AlB2-type ScB2 (No. 191), at a temperature of 300 K by r2SCAN (remark: metallic, and in good metals electrons carry most of the heat; the lattice part leaves out scattering by electrons, so may be too high) => electron thermal conductivity ke at 300 K (WF law) 84 W/m·K, lattice thermal conductivity 76 W/m·K, phonon thermal conductivity of the isotopically pure crystal 86 W/m·K, lattice thermal conductivity at a grain size of 100 nm 32 W/m·K, lattice contribution to the thermal diffusivity 29 mm²/s, volumetric specific heat at constant volume 2.65 MJ/(m³ K), Cv-weighted anharmonic phonon linewidth as % of frequency 0.45
B2 Ir1 La1 Ru1 (No. 119) by r2SCAN (remark: metallic, and in good metals electrons carry most of the heat) => electron thermal conductivity ke at 300 K (WF law) 27 W/m·K, bulk-to-shear modulus ratio 1.76, longitudinal speed of sound 4.98 km/s, transverse elastic wave velocity vt 2.83 km/s, mean acoustic wave velocity 3.15 km/s, T_Debye 373 K, minimum lattice thermal conductivity 0.94 W/m·K
ZrAuZn (P63/mmc) by r2SCAN (remark: metallic, and in good metals electrons carry most of the heat) => electron thermal conductivity ke at 300 K (WF law) 28 W/m·K, bulk-to-shear modulus ratio 2.62, longitudinal speed of sound 4.23 km/s, transverse elastic wave velocity vt 2.13 km/s, mean acoustic wave velocity 2.39 km/s, T_Debye 274 K, minimum lattice thermal conductivity 0.70 W/m·K
Ru1 Si1 Y2 (No. 38) by r2SCAN (remark: metallic, and in good metals electrons carry most of the heat) => electron thermal conductivity ke at 300 K (WF law) 15 W/m·K, bulk-to-shear modulus ratio 2.65, longitudinal speed of sound 4.78 km/s, transverse elastic wave velocity vt 2.40 km/s, mean acoustic wave velocity 2.69 km/s, T_Debye 286 K, minimum lattice thermal conductivity 0.68 W/m·K
N3 Sc4 (No. 166) by r2SCAN (remark: metallic, and in good metals electrons carry most of the heat) => electronic thermal conductivity at 300 K from the Wiedemann–Franz law (PBEsol) 41 W/m·K, bulk-to-shear modulus ratio 1.63, longitudinal speed of sound 8.15 km/s, transverse elastic wave velocity vt 4.74 km/s, mean acoustic wave velocity 5.25 km/s, T_Debye 659 K, minimum lattice thermal conductivity 1.7 W/m·K
Al12 W1 (No. 204) by r2SCAN (remark: metallic, and in good metals electrons carry most of the heat) => electron thermal conductivity ke at 300 K (WF law) 31 W/m·K, bulk-to-shear modulus ratio 1.51, longitudinal speed of sound 6.80 km/s, transverse elastic wave velocity vt 4.04 km/s, mean acoustic wave velocity 4.47 km/s, T_Debye 523 K, minimum lattice thermal conductivity 1.3 W/m·K
Ni1 Rh1 Ta1 (No. 194) by r2SCAN (remark: metallic, and in good metals electrons carry most of the heat) => electron thermal conductivity ke at 300 K (WF law) 30 W/m·K, bulk-to-shear modulus ratio 2.89, longitudinal speed of sound 5.27 km/s, transverse elastic wave velocity vt 2.56 km/s, mean acoustic wave velocity 2.88 km/s, T_Debye 357 K, minimum lattice thermal conductivity 1.0 W/m·K
Ba1 In1 (No. 63) by r2SCAN (remark: metallic, and in good metals electrons carry most of the heat) => electron thermal conductivity ke at 300 K (WF law) 11 W/m·K, bulk-to-shear modulus ratio 1.47, longitudinal speed of sound 2.82 km/s, transverse elastic wave velocity vt 1.69 km/s, mean acoustic wave velocity 1.86 km/s, T_Debye 167 K, minimum lattice thermal conductivity 0.31 W/m·K
Al2 Ba1 Mg1 Zn2 (No. 164) by r2SCAN (remark: metallic, and in good metals electrons carry most of the heat) => electron thermal conductivity ke at 300 K (WF law) 24 W/m·K, bulk-to-shear modulus ratio 1.79, longitudinal speed of sound 4.58 km/s, transverse elastic wave velocity vt 2.59 km/s, mean acoustic wave velocity 2.88 km/s, T_Debye 302 K, minimum lattice thermal conductivity 0.67 W/m·K
La3AgAl3Ge2 (P-62m) by r2SCAN (remark: metallic, and in good metals electrons carry most of the heat) => electron thermal conductivity ke at 300 K (WF law) 4.4 W/m·K, bulk-to-shear modulus ratio 2.78, longitudinal speed of sound 4.21 km/s, transverse elastic wave velocity vt 2.08 km/s, mean acoustic wave velocity 2.33 km/s, T_Debye 243 K, minimum lattice thermal conductivity 0.57 W/m·K
Bi1 Sc1 Zr1 (No. 129) by r2SCAN (remark: metallic, and in good metals electrons carry most of the heat) => electron thermal conductivity ke at 300 K (WF law) 14 W/m·K, bulk-to-shear modulus ratio 2.48, longitudinal speed of sound 3.99 km/s, transverse elastic wave velocity vt 2.05 km/s, mean acoustic wave velocity 2.29 km/s, T_Debye 235 K, minimum lattice thermal conductivity 0.53 W/m·K
Mo1 Ta1 Ti1 W1 (No. 216) by r2SCAN (remark: metallic, and in good metals electrons carry most of the heat) => electron thermal conductivity ke at 300 K (WF law) 54 W/m·K, bulk-to-shear modulus ratio 3.99, longitudinal speed of sound 4.73 km/s, transverse elastic wave velocity vt 2.05 km/s, mean acoustic wave velocity 2.32 km/s, T_Debye 272 K, minimum lattice thermal conductivity 0.77 W/m·K